Computed values

1. junction between SrHfxGe1−xO3 (x = 0.5) and PbHfO3 on a (001) NdScO3 substrate: a dielectric-dependent hybrid + SOC (remark: this method failed a lab check: barrier for electrons) electron barrier from the first layer into the second -2.66 eV
2. junction between KxNa1−xNbO3 (x = 0.5) and LaAlxSc1−xO3 (x = 0.5) on a (001) K0.5Na0.5NbO3 substrate: a dielectric-dependent hybrid + SOC (remark: this method failed a lab check: barrier for electrons) electron barrier from the first layer into the second 3.180 eV
3. junction between Zn0.0625Cd0.9375S0.0625Se0.9375 and InxGa1−xSb (x = 0.1875) on a (110) AlSb substrate: HSE06 + SOC (remark: this method failed a lab check: barrier for electrons) electron barrier from the first layer into the second 0.530 eV
4. junction between AlAs1−xPx (x = 0.5625) and AlP on a (001) AlAs0.4375P0.5625 substrate: HSE06 + SOC electron barrier from the first layer into the second -0.188 eV, hole barrier from the first layer into the second 0.203 eV, calculated first layer's gap 2.06 eV, calculated second layer's gap 2.08 eV
5. junction between BaTixGe1−xO3 (x = 0.75) and PbSnxTi1−xO3 (x = 0.5) on a (001) PbSn0.5Ti0.5O3 substrate: a dielectric-dependent hybrid + SOC (remark: this method failed a lab check: barrier for electrons) electron barrier from the first layer into the second 0.663 eV
6. junction between AlAs and AlxGa1−xAs (x = 0.75) on a (110) GaAs substrate: HSE06 + SOC electron barrier from the first layer into the second 0.134 eV, hole barrier from the first layer into the second -0.149 eV, calculated first layer's gap 1.97 eV, calculated second layer's gap 1.95 eV
7. junction between GaSb and InP1−xSbx (x = 0.375) on a (110) GaSb substrate: HSE06 + SOC electron barrier from the first layer into the second -0.488 eV, hole barrier from the first layer into the second 0.427 eV, calculated first layer's gap 0.593 eV, calculated second layer's gap 0.532 eV
8. junction between InxAl1−xAs (x = 0.25) and InxAl1−xP (x = 0.75) on a (110) InP substrate: HSE06 + SOC electron barrier from the first layer into the second -0.250 eV, hole barrier from the first layer into the second 0.205 eV, calculated first layer's gap 1.713 eV, calculated second layer's gap 1.668 eV
9. β-Al0.25Ga1.75O3/β-Al0.75In0.25GaO3 on β-Ga2O3(001): a dielectric-dependent hybrid + SOC electron barrier from the first layer into the second 0.255 eV, calculated first layer's gap 5.231 eV, calculated second layer's gap 5.496 eV
10. junction between β-Al0.25In0.5Ga1.25O3 and β-(InxGa1−x)2O3 (x = 0.125) on a (010) β-Al0.25In0.5Ga1.25O3 substrate: a dielectric-dependent hybrid + SOC electron barrier from the first layer into the second 0.005 eV, calculated first layer's gap 4.544 eV, calculated second layer's gap 4.652 eV
11. junction between In0.5Ga0.5As0.25P0.75 and InxGa1−xAs (x = 0.25) on a (001) GaAs substrate: HSE06 + SOC electron barrier from the first layer into the second -0.285 eV, hole barrier from the first layer into the second -0.397 eV, calculated first layer's gap 1.632 eV, calculated second layer's gap 0.950 eV
12. junction between In0.8125Ga0.1875As0.4375Sb0.5625 and AlSb on a (110) GaSb substrate: HSE06 + SOC electron barrier from the first layer into the second 0.960 eV, calculated second layer's gap 1.433 eV
13. junction between InP and In0.5625Al0.4375As0.75P0.25 on a (001) InP substrate: HSE06 + SOC electron barrier from the first layer into the second 0.242 eV, hole barrier from the first layer into the second -0.146 eV, calculated first layer's gap 1.384 eV, calculated second layer's gap 1.480 eV
14. ZnSe0.0625Te0.9375/GaSb on GaSb(110): HSE06 + SOC (remark: this method failed a lab check: barrier for electrons) electron barrier from the first layer into the second -0.437 eV
15. junction between Al0.0625Ga0.9375As0.5625Sb0.4375 and InxAl1−xAs (x = 0.75) on a (001) InP substrate: HSE06 + SOC electron barrier from the first layer into the second -0.285 eV, hole barrier from the first layer into the second 0.399 eV, calculated first layer's gap 0.764 eV, calculated second layer's gap 0.878 eV
16. junction between InxAl1−xN (x = 0.0625) and AlN on a (10−10) AlN substrate: HSE06 + SOC electron barrier from the first layer into the second 0.458 eV, calculated first layer's gap 5.04 eV, calculated second layer's gap 5.64 eV
17. junction between Si1−xGex (x = 0.875) and Si1−xGex (x = 0.75) on a (001) Ge substrate: HSE06 + SOC electron barrier from the first layer into the second -0.095 eV, hole barrier from the first layer into the second 0.071 eV, calculated first layer's gap 0.811 eV, calculated second layer's gap 0.788 eV
18. junction between MgS1−xSex (x = 0.125) and ZnxMg1−xSe (x = 0.5625) on a (001) Zn0.5625Mg0.4375Se substrate: HSE06 + SOC electron barrier from the first layer into the second -0.442 eV, hole barrier from the first layer into the second -0.942 eV, calculated first layer's gap 4.15 eV, calculated second layer's gap 2.77 eV
19. junction between ZnxCd1−xSe (x = 0.25) and Hg0.125Zn0.25Cd0.125Mg0.5Se on a (001) InP substrate: HSE06 + SOC electron barrier from the first layer into the second 0.393 eV, hole barrier from the first layer into the second 0.336 eV, calculated first layer's gap 1.51 eV, calculated second layer's gap 2.23 eV
20. junction between InAs and Al0.6875Ga0.3125As0.5Sb0.5 on a (110) InP substrate: HSE06 + SOC electron barrier from the first layer into the second 1.06 eV, hole barrier from the first layer into the second 0.0884 eV, calculated first layer's gap 0.375 eV, calculated second layer's gap 1.53 eV
21. junction between β-Al0.5In0.25Ga1.25O3 and β-(AlxGa1−x)2O3 (x = 0.625) on a (010) β-Ga2O3 substrate: a dielectric-dependent hybrid + SOC electron barrier from the first layer into the second 1.04 eV, calculated first layer's gap 5.17 eV, calculated second layer's gap 6.37 eV
22. Ge/Al0.375Ga0.625As on Al0.375Ga0.625As(110): HSE06 + SOC (remark: this method failed a lab check: barrier for electrons) electron barrier from the first layer into the second 0.260 eV
23. junction between InxGa1−xAs (x = 0.3125) and In0.125Ga0.875As0.6875Sb0.3125 on a (001) GaAs substrate: HSE06 + SOC electron barrier from the first layer into the second 0.253 eV, hole barrier from the first layer into the second -0.387 eV, calculated first layer's gap 0.878 eV, calculated second layer's gap 0.745 eV
24. junction between LaxY1−xLuO3 (x = 0.5) and La0.5Bi0.5In0.5Lu0.5O3 on a (001) La0.5Bi0.5In0.5Lu0.5O3 substrate: a dielectric-dependent hybrid + SOC (remark: this method failed a lab check: barrier for electrons) electron barrier from the first layer into the second -2.02 eV